First-principles data

r²SCAN+rVV10 with HSE06 band edges run on tetragonal RuO₂ (100)/orthorhombic La₃TaO₇ (001) contact (remark: this method failed a lab check: a barrier's change between two metals on one substrate) finished: electron barrier height = 3.22 eV, hole barrier height = 1.71 eV
r2SCAN run on La5InGe2 (I4/mcm) finished: mean Bader charge on lanthanum atoms = 1.15 e, mean Bader charge on indium atoms = -2.08 e, mean Bader charge on germanium atoms = -1.83 e
r²SCAN with HSE06 band edges run on BaMo3O10 (P21/c), Ba vacancy finished: zero-phonon line (ZPL) for hole capture at q = +1 = 2.02 eV
r2SCAN run on cubic Ti₃TaN₄ (Pm-3m, cubic), V_N× center finished: change in total supercell magnetisation on introducing a vacancy = 0.00 Bohr magnetons
r²SCAN+rVV10 run on hexagonal Na₃Ba₃As₂P (P-62m, hexagonal) finished: VB1–VB2 splitting = 0.31 eV
r2SCAN run on BaNiScS3 (P-1) finished: magnetic moment per atom = 0.00 μB per atom
r²SCAN with HSE06 band edges run on orthorhombic Y₃AlO₆ (Cmc2₁, orthorhombic), Zr_Y center, 4a position (0, 0.1, 0), optimal growth conditions for forming this defect (remark: further charges may be stable) finished: formation energy with the Fermi level at midgap = -0.64 eV
PET-OMat-S (machine-learned potential) run on (110)-oriented cubic MgAgCuIn surface (F-43m, cubic), t_film = 9.2 Å (remark: doubtful: the cells may differ in a second way, such as a distortion that only some of them made, so their differences needn't come from the stated change) finished: surface energy σ = 0.69 J/m^2